First-principles data

Within r2SCAN+rVV10, RbAg2ThCl8 in P-1 is found to have an electron density of states mass of 8.1 m_e, an effective density of conduction states at 300 K of 5.7e+20 per cm³, a distance to the next conduction band of its spin of 3.58 eV, a hole mass of 1.0 m_e, a hole density of states mass of 4.2 m_e and an effective density of valence states at 300 K of 2.2e+20 per cm³.
Fe4Rh in R-3m was studied in r²SCAN, where its density equals 8.71 g/cm³.
Electrons as charge carriers in BaPt$_2$S$_3$ in P4$_1$2$_1$2 was studied in r2SCAN + spin-orbit coupling (remark: The undoped crystal's own electrons and holes change the coefficient by 10 μV/K or more up to 10¹⁸ per cm³ at 900 K, and the second set's often at heavier doping and lower temperature too. Those values hang on the gap, and on giving electrons and holes the same relaxation time. r2SCAN usually makes a gap too narrow), where its highest power factor over relaxation time (300 K) equals 21 ×10¹⁰ W/(m K² s), its highest power factor over relaxation time (600 K) equals 37 ×10¹⁰ W/(m K² s) and its highest power factor over relaxation time (900 K) equals 44 ×10¹⁰ W/(m K² s).
Ba$_3$PoSe$_2$ in P$\bar{3}$m1 was studied in r2SCAN+rVV10, where its mean Bader charge (Ba) equals 1.42 e, its mean Bader charge (Po) equals -1.35 e and its mean Bader charge (Se) equals -1.45 e.
D022 NbPd$_3$ in I4/mmm (4 GPa) was studied in mBEEF, where its density of states within about 0.2 eV of the Fermi level equals 0.424 states/eV per atom and its mean Fermi velocity equals 4.865 10⁵ m/s.
Within r²SCAN, Ag2Sb2SeS5 in Cm (at 1.5 GPa) is found to have a volume of 24.0 Å³ per atom.
Cu$_3$Y$_5$ in P4/mmm was studied in r²SCAN, where its interband ε2 (3 eV) equals 6.2 and its interband ε2 (5 eV) equals 6.9.
ordered Ba$_{0.75}$Sr$_{0.25}$Mg$_2$ in R3m was studied in r²SCAN, where its volume equals 33.5 Å³ per atom.
Within r2SCAN+rVV10, Al$_2$S$_3$ in Cc is found to have a density of 2.33 g/cm³ and a cohesive energy of 4.59 eV/atom. When Al2S3 (P61) is measured, the cohesive energy is 4.59 eV per atom (heats of formation). When Al2S3 (wurtzite) is measured, the density is 2550 kg/m³.
Au$_9$Ca$_3$Ga$_2$ in Pnnm was studied in r²SCAN, where its formation energy equals -0.61 eV per atom.
Within DFT-LDA, Mo2CrS2Se4 in P3m1 (remark: not the ground state; doubtful) is found to have a volume of 18.6 Å³ per atom.
Within r2SCAN+rVV10, cubic copper(I) bromide (110) on top of tetragonal AlInAs$_2$(112) [zincblende (110)], coincidence cell 2 is found to have a work of separation of 0.90 J/m², a shortest distance across of 2.28 Å and an interface dipole of -0.11 eV.
Holes in Ag2ZnSiTe4 in I-4 was studied in HSE06 + spin-orbit coupling, where its highest power factor over relaxation time (300 K) equals 5.8 ×10¹⁰ W/(m K² s), its highest power factor over relaxation time (600 K) equals 20 ×10¹⁰ W/(m K² s) and its highest power factor over relaxation time (900 K) equals 35 ×10¹⁰ W/(m K² s).
CaMnN$_4$Nb$_2$ in Cmcm was studied in r²SCAN, where its bulk modulus equals 197 GPa.
Within r2SCAN+rVV10, F$_2$Pd in P2$_1$/c is found to have an electron mass (at 4° from c) of 2.1 m_e, an electron mass (at 4° from the normal to the bc plane) of 2.4 m_e and an electron mass (along b) of 2.8 m_e.
As$_2$Ba$_5$C in Pnma was studied in r²SCAN, where its volume equals 33.3 Å³ per atom.